Calculated properties

| compound | symmetry | case | functional | remark | result |
|---|---|---|---|---|---|
| BaGe2 | Pnma | - | r²SCAN shifted to the HSE06 gap | - | calculated onset above band gap 0.17 eV; onset of direct absorption at 10 per μm 1.50 eV; direct absorption at 589 nm 26 per μm; efficiency of an ideal solar cell 0.5 μm thick by direct absorption 27.0 % |
| Sr₃B₂N₄ | #71 | - | r²SCAN | - | volume 16.0 Å³ per atom |
| Ca₂RhRuO₆ (calcium rhodium ruthenium oxide) | #14 | - | r²SCAN | - | formation energy -2.02 eV per atom |
| Pd-Ag compound PdAg₃ | #59 | (100)-oriented surface, 9.3 Å slab | HSE06 | - | calculated band gap 0.00 eV |
| Ru2CoAl4 | R-3m | - | r²SCAN | without LO-TO splitting | highest zone-center phonon frequency 351 cm⁻¹ |
| CeRu₂B₂ (cerium ruthenium boride) | #70 | - | r²SCAN | - | absorption of a small sphere in water (400 to 700 nm) 12 μm²/μm³; absorption of a small sphere in water (700 to 1350 nm) 4.3 μm²/μm³ |
| Na₈CmO₆ | #2 | - | r²SCAN | - | other spins edge below the valence band top 0.78 eV; other spins edge above the conduction band bottom 2.06 eV |
| KSrCoCl5 | C2/c | - | r²SCAN+U+rVV10 | - | energy above hull 73 meV/atom; density 2.49 g/cm³ |
| K2NpTiO6 | Fm-3m | - | r²SCAN | - | formation energy -2.89 eV per atom |
| Sc-Ru-Zn compound Sc₃RuZn₂ | #65 | - | r²SCAN | - | states at the Fermi level 0.43 per eV per atom |
| Co-Pd-Au-Sn compound CoPdAu₂Sn₄ | #12 | biaxially strained by -1.6% in the (100) plane | r²SCAN | - | lattice constant a 13.04 Å; lattice constant b 4.093 Å; lattice constant c 7.121 Å; density 10.76 g/cm³; mean distance to the nearest neighbour 2.642 Å; shortest distance from Au to its first shell of neighbours 2.718 Å |
| AgMgSnSe₄ (silver magnesium tin selenide) | #74 | - | r²SCAN+rVV10 | - | states at the Fermi level per eV per atom of its element (Ag 4d) 0.35; states at the Fermi level per eV per atom of its element (Sn 5s) 0.016; states at the Fermi level per eV per atom of its element (Sn 5p) 0.033; states at the Fermi level per eV per atom of its element (Se 4p) 0.47 |